Crystal & Symmetry & Method & Result \\
\hline
Ti$_{6}$RhS$_{12}$ & #12 & r2SCAN & stiffness coefficient c$_{11}$ 99.4 GPa; stiffness coefficient c$_{12}$ 27.7 GPa; stiffness coefficient c$_{13}$ 40.7 GPa; stiffness coefficient c$_{22}$ 163 GPa; stiffness coefficient c$_{23}$ 41.3 GPa; stiffness coefficient c$_{33}$ 128 GPa \\
NaIO$_{3}$ & #62 & r2SCAN & stiffness coefficient c$_{44}$ 37.7 GPa; stiffness coefficient c$_{55}$ 19.3 GPa; stiffness coefficient c$_{66}$ 16.4 GPa \\
Ba2PdAg2 & C2/m & r2SCAN & stiffness coefficient c$_{46}$ 0.4 GPa \\
C15 Ru$_{2}$Th & - & r2SCAN & stiffness coefficient c$_{11}$ 187 GPa; stiffness coefficient c$_{12}$ 174 GPa; stiffness coefficient c$_{44}$ 17.2 GPa \\
SnIn$_{2}$Ca$_{8}$ & #12 & r2SCAN & stiffness coefficient c$_{11}$ 45.4 GPa; stiffness coefficient c$_{12}$ 14.1 GPa; stiffness coefficient c$_{13}$ 14.3 GPa; stiffness coefficient c$_{22}$ 60.2 GPa; stiffness coefficient c$_{23}$ 19.8 GPa; stiffness coefficient c$_{33}$ 50.8 GPa \\
Sn$_{2}$PtSc$_{6}$ & #189 & r2SCAN & stiffness coefficient c$_{11}$ 122 GPa; stiffness coefficient c$_{12}$ 54.2 GPa; stiffness coefficient c$_{13}$ 75.0 GPa; stiffness coefficient c$_{33}$ 76.9 GPa; stiffness coefficient c$_{44}$ 54.3 GPa \\
InPd$_{2}$Eu$_{2}$ & #15 & r2SCAN & stiffness coefficient c$_{11}$ 91.9 GPa; stiffness coefficient c$_{12}$ 43.0 GPa; stiffness coefficient c$_{13}$ 52.7 GPa; stiffness coefficient c$_{22}$ 89.9 GPa; stiffness coefficient c$_{23}$ 48.3 GPa; stiffness coefficient c$_{33}$ 96.9 GPa \\
Zn$_{3}$Pt$_{4}$ScLa$_{2}$ & #115 & r2SCAN & stiffness coefficient c$_{11}$ 140 GPa; stiffness coefficient c$_{12}$ 90.1 GPa; stiffness coefficient c$_{13}$ 98.6 GPa; stiffness coefficient c$_{33}$ 170 GPa; stiffness coefficient c$_{44}$ 23.7 GPa; stiffness coefficient c$_{66}$ 39.5 GPa \\
CoVB$_{3}$ & #63 & r2SCAN & stiffness coefficient c$_{44}$ 241 GPa; stiffness coefficient c$_{55}$ 213 GPa; stiffness coefficient c$_{66}$ 214 GPa \\
MnBaRbO$_{4}$ & #62 & r2SCAN+U & stiffness coefficient c$_{11}$ 97.8 GPa; stiffness coefficient c$_{12}$ 35.9 GPa; stiffness coefficient c$_{13}$ 34.4 GPa; stiffness coefficient c$_{22}$ 90.7 GPa; stiffness coefficient c$_{23}$ 33.4 GPa; stiffness coefficient c$_{33}$ 91.6 GPa \\
Ca4AsBr5 & C2/m & r2SCAN+rVV10 & stiffness coefficient c$_{46}$ -2.0 GPa \\
IrNiYLa & #38 & r2SCAN & stiffness coefficient c$_{44}$ 28.6 GPa; stiffness coefficient c$_{55}$ 41.2 GPa; stiffness coefficient c$_{66}$ 29.2 GPa \\
CrIn$_{2}$F$_{6}$ & #2 & r2SCAN+U & stiffness coefficient c$_{24}$ -2.2 GPa; stiffness coefficient c$_{25}$ -9.7 GPa; stiffness coefficient c$_{26}$ -4.6 GPa; stiffness coefficient c$_{34}$ 4.8 GPa; stiffness coefficient c$_{35}$ 1.3 GPa; stiffness coefficient c$_{36}$ -2.7 GPa \\
ZnAg$_{4}$Mg$_{2}$ & #65 & r2SCAN & stiffness coefficient c$_{11}$ 106 GPa; stiffness coefficient c$_{12}$ 59.4 GPa; stiffness coefficient c$_{13}$ 57.0 GPa; stiffness coefficient c$_{22}$ 93.4 GPa; stiffness coefficient c$_{23}$ 70.4 GPa; stiffness coefficient c$_{33}$ 99.4 GPa \\
Al$_{6}$NiY & #123 & r2SCAN & stiffness coefficient c$_{11}$ 182 GPa; stiffness coefficient c$_{12}$ 38.2 GPa; stiffness coefficient c$_{13}$ 65.0 GPa; stiffness coefficient c$_{33}$ 157 GPa; stiffness coefficient c$_{44}$ 69.5 GPa; stiffness coefficient c$_{66}$ 61.7 GPa \\
In$_{2}$Ir$_{2}$Co$_{2}$MnTi & #115 & r2SCAN & stiffness coefficient c$_{11}$ 282 GPa; stiffness coefficient c$_{12}$ 79.9 GPa; stiffness coefficient c$_{13}$ 150 GPa; stiffness coefficient c$_{33}$ 226 GPa; stiffness coefficient c$_{44}$ 106 GPa; stiffness coefficient c$_{66}$ 35.8 GPa \\
Sc3PS2 & P-3m1 & r2SCAN & stiffness coefficient c$_{11}$ 185 GPa; stiffness coefficient c$_{12}$ 53.4 GPa; stiffness coefficient c$_{13}$ 69.9 GPa; stiffness coefficient c$_{33}$ 166 GPa; stiffness coefficient c$_{44}$ 83.6 GPa; stiffness coefficient c$_{14}$ 24.2 GPa \\
ZnMg$_{2}$Te$_{3}$ & #9 & r2SCAN+rVV10 and r2SCAN & stiffness coefficient c$_{46}$ -5.9 GPa \\
GaIn$_{2}$Au$_{3}$ & #63 & r2SCAN & stiffness coefficient c$_{44}$ 45.6 GPa; stiffness coefficient c$_{55}$ 38.4 GPa; stiffness coefficient c$_{66}$ 4.3 GPa \\
SeF & #1 & r2SCAN+rVV10 & stiffness coefficient c$_{45}$ -0.2 GPa; stiffness coefficient c$_{46}$ 1.4 GPa; stiffness coefficient c$_{56}$ -2.5 GPa \\
Ga$_{8}$Ir$_{3}$Yb$_{3}$ & #71 & r2SCAN & stiffness coefficient c$_{11}$ 182 GPa; stiffness coefficient c$_{12}$ 56.7 GPa; stiffness coefficient c$_{13}$ 61.6 GPa; stiffness coefficient c$_{22}$ 146 GPa; stiffness coefficient c$_{23}$ 66.5 GPa; stiffness coefficient c$_{33}$ 183 GPa \\
V$_{12}$Sr$_{16}$O$_{39}$ & #1 & r2SCAN+U & stiffness coefficient c$_{24}$ 1.7 GPa; stiffness coefficient c$_{25}$ 0.0 GPa; stiffness coefficient c$_{26}$ 0.1 GPa; stiffness coefficient c$_{34}$ 0.1 GPa; stiffness coefficient c$_{35}$ 0.0 GPa; stiffness coefficient c$_{36}$ 0.1 GPa \\
AgPd$_{3}$Ca$_{2}$Ge$_{4}$ & #115 & r2SCAN & stiffness coefficient c$_{11}$ 129 GPa; stiffness coefficient c$_{12}$ 55.6 GPa; stiffness coefficient c$_{13}$ 89.1 GPa; stiffness coefficient c$_{33}$ 131 GPa; stiffness coefficient c$_{44}$ 30.1 GPa; stiffness coefficient c$_{66}$ 18.4 GPa \\
Zn$_{3}$Ir$_{3}$Mg$_{2}$ & #38 & r2SCAN & stiffness coefficient c$_{11}$ 287 GPa; stiffness coefficient c$_{12}$ 128 GPa; stiffness coefficient c$_{13}$ 116 GPa; stiffness coefficient c$_{22}$ 219 GPa; stiffness coefficient c$_{23}$ 112 GPa; stiffness coefficient c$_{33}$ 208 GPa \\